Calculated properties

[TM] Ta6NbWC8 [Immm], neutral Ta vacancy (site 3 of 3), 32-atom cell: N(E) within ~0.4 eV of EF = 0.321 states/eV per atom
[DFT-r2SCAN] Zr3C2 [R-3m]: elastic stiffness constant C11 = 345 GPa, elastic stiffness constant C12 = 80.6 GPa, elastic stiffness constant C13 = 51.5 GPa, elastic stiffness constant C33 = 254 GPa, elastic stiffness constant C44 = 26.6 GPa, elastic stiffness constant C14 = -12.4 GPa
[DFT-r2SCAN] CaAg2GaF8 [P2/m]: modulus of rigidity (G) = 13.5 GPa, elastic modulus = 34.9 GPa, lateral contraction ratio ν = 0.29, density ρ = 4.58 g/cm³, bulk modulus = 17.7 GPa, universal elastic anisotropy index = 9.7
[DFT-r2SCAN] Y2RuGe [P2_1/m]: Ge NQCC (absolute value) = 13.4 MHz, highest Ge NQR frequency = 2.07 MHz
[HISS] SrYFe2O5 [P4/mmm]: total magnetic moment per atom = 1.00 Bohr magnetons per atom
[DFT-r2SCAN] Hf3Ge [P42/n], (001) surface, ending in Hf (out of HfGe) over Ge (out of HfGe), Hf, 2 Hf, Hf, HfGe and HfGe: isotropic part of the surface stress tensor (positive for tension) = 1.3 N/m
[r2SCAN + spin-orbit coupling] ThOS [P4/nmm]: a-axis electrical conductivity per relaxation time σ/τ of the undoped material at 900 K = 0.0010 ×10¹⁸ per Ω m s, undoped electrical conductivity over relaxation time along the c axis at 900 K = 0.00057 ×10¹⁸ per Ω m s
[r2SCAN+rVV10] Bi2MgTe4 [R-3m]: shortest Mg–Te bond length = 2.98 Å, shortest Bi–Te bond length = 3.04 Å
[DFT-r2SCAN] CaRuPF [P4/nmm]: DOS(EF) = 0.27 per eV per atom
[DFT-r2SCAN] KAc(SO4)2 [P-1]: number of electrons in occupied 3p states per K atom = 6.0, barycentre of the filled part of the K 3p band referenced to the valence band edge Ev = -10.42 eV, number of electrons in occupied 6d states per Ac atom = 1.0, barycentre of the filled part of the Ac 6d band referenced to the valence band edge Ev = -3.89 eV, number of electrons in occupied 5f states per Ac atom = 0.4, barycentre of the filled part of the Ac 5f band referenced to the valence band edge Ev = -3.09 eV
[DFT-r2SCAN] KN3 [R-3m]: lowest Γ-point phonon frequency excluding acoustic modes (imaginary reported as negative) = 123.6 cm^-1, direction-averaged optical dielectric constant = 2.141, mean long-wavelength refractive index = 1.463, refractive index difference ne − no = 0.358 [measured: KN3 (I4/mcm): electronic permittivity = 2.3, size of the birefringence = 0.14 (at 589 nm, approximate value)]
[DFT-HSE06] RaAg2SnS4 (010) surface [I222], film thickness 14.5 Å: surface ionization potential = 6.04 eV
[DFT-HSE06] 4H-SiC [P63mc], O on C's site next to a vacancy of Si (remark: shallow levels aren't counted): most positive stable charge state = 1 e, most negative stable charge state = -2 e
[DFT-r2SCAN] CsInGe [P4/nmm]: calculated E_gap = 0.00 eV
[r2SCAN+rVV10] hexagonal BN(0001) on top of orthorhombic P(010): work of separation = 0.36 J/m², shortest nearest-neighbor distance across the interface = 3.43 Å, interfacial dipole energy = -0.23 eV
[Stillinger-Weber (force field)] Hg4Cd3Se2Te5 [R3m]: polycrystalline shear modulus in the Voigt-Reuss-Hill approximation = 18.15 GPa, Hill Young's modulus EH = 48.01 GPa, c11 = 71.68 GPa, c12 = 33.05 GPa, c13 = 30.49 GPa, c33 = 74.14 GPa
[r2SCAN+U] MgMn6Nb4O18 [P3]: hole effective density of states (Nv) at room temperature = 5e+20 cm⁻³, valence-band separation Ev1 − Ev2 within the VBM spin channel = 0.27 eV, energy separation between the spin-up and spin-down valence-band maxima = 0.11 eV
[DFT-r2SCAN] Na6Ag6ClF23 [Cm]: cell volume per atom = 13.6 Å³/atom
[r2SCAN+DMFT at 600 K with a fixed double counting] Ti3Mn8Sn5 [Pm-3m], double counting: fixed, bands: r2scan, kelvin: 600: DMFT magnetic-ion character of the band-edge states (lesser of the two edge values, 0 if there is no gap or a broad band defines it) = 0.00 %
[r2SCAN+rVV10] Ga2TeSeS [Cc]: number of electrons in occupied 4s states per Ga atom = 1.0, barycentre of the filled part of the Ga 4s band referenced to the valence band edge Ev = -7.34 eV, number of electrons in occupied 4p states per Ga atom = 1.8, number of electrons in occupied 5s states per Te atom = 1.7, barycentre of the filled part of the Te 5s band referenced to the valence band edge Ev = -10.85 eV, number of electrons in occupied 5p states per Te atom = 4.2
[HSE06 + spin-orbit coupling] Sr2CaUO6 [P2_1/c], negative charge carriers (e⁻) (remark: The electrons are so heavy that they may hop rather than move in bands, which the calculation assumes): maximum S²σ/τ at room temperature = 0.63 ×10¹⁰ W/(m K² s), maximum S²σ/τ at 600 K = 0.35 ×10¹⁰ W/(m K² s), maximum S²σ/τ at 900 K = 0.24 ×10¹⁰ W/(m K² s)
[BLYP] CrAu5 [Cmmm], constrained to the WAu5 lattice: calculated E_gap = 0.00 eV
[r2SCAN+U] BaMnF5 [P2_12_12_1]: Curie temperature = 12 K, magnetic transition temperature (MFA) = 31 K, Curie–Weiss θ = 31 K, width of the magnon spectrum = 7.6 meV, Dsw = 5.1 meV Å², Aex = 0.08 pJ/m
[DFT-HSE06] NbVMoO6 [C2/c]: calculated lowest direct bandgap = 1.13 eV